compound & symmetry & case & theory & result \\
\hline
Sn3O4 & P42/mbc & - & DFT (r2SCAN) & band gap pressure coefficient 4.8 meV/GPa; theoretical band-gap deformation potential dE_g/d ln V -0.31 eV; theoretical dE_g^dir/d ln V -0.94 eV; bulk modulus −V(∂P/∂V) 64.2 GPa \\
BiNbO4 & P-1 & self-trapped hole & DFT (r2SCAN) & trapping energy E$_{trap}$ 0.29 eV; level energy relative to the VBM (E − E$_{VBM}$) 0.93 eV; lattice distortion energy 0.64 eV \\